DFT results

According to MS0, tetragonal AlMgCo2 (I4/mmm, #139) has a D(E) averaged from about 0.4 eV below to about 0.4 eV above E_F of 0.415 states/eV per atom.
According to GGA-PBEsol, cubic AlIr2Ti (Fm-3m, #225) has an average volume per atom of 14.1 A^3/atom.
According to HSE, rhombohedral ordered Ba0.5Sr0.5In (R3m, #160) has a ΔH_f of -0.39 eV/atom.
At the r2SCAN+rVV10 level, wurtz-stannite CdCu2SiS4 shows a B_0 of 84 GPa.